Computed values

1. CuInSeS (Cc), Cu on In's site, in the growth that favours it most: r2SCAN with HSE06 band edges formation energy with Fermi level in mid gap 1.03 eV
2. Ag₂Ti₄O₉ (C2/m, No. 12), N_O, 4i, frac. coords. 0.39 0 0.55, atomic μ fixed by the host's decomposition phases: r2SCAN with HSE06 band edges (remark: further charges may be stable) formation energy with Fermi level in mid gap 4.12 eV
3. HfSnS3 (Pnma), V on Hf's site, in the growth that favours it most: r2SCAN+rVV10 with HSE06 band edges formation energy with Fermi level in mid gap 0.47 eV
4. ZrTiO4 (P2/c), Zr vacancy, in the growth that favours it most: r2SCAN with HSE06 band edges formation energy with Fermi level in mid gap 3.76 eV
5. orthorhombic LaInO3 (Pnma), interstitial In, in the growth that favours it most: r2SCAN with HSE06 band edges (remark: further charges may be stable) formation energy with Fermi level in mid gap 3.43 eV
6. 3C-SiC (F-43m), Rh on Si's site, in the growth that favours it most: r2SCAN with HSE06 band edges (remark: further charges may be stable) formation energy with Fermi level in mid gap 4.22 eV
7. Cd2SnSiAs4 (I-4), Si on Sn's site, in the growth that favours it most: r2SCAN+rVV10 with HSE06 band edges formation energy with Fermi level in mid gap 0.13 eV
8. MgHg₂S₃ (Imm2, No. 44), N_S, Wyckoff site 2b, x = 0, y = 0.5, z = 0.27, growth conditions minimizing the defect formation energy: r2SCAN+rVV10 with HSE06 band edges (remark: further charges may be stable) formation energy with Fermi level in mid gap 3.55 eV